Simulation summary

CoNiSi4 (P4/mmm)
functional: r2SCAN meta-GGA
unit cell volume: 75.84 Å³
number of formula units Z: 1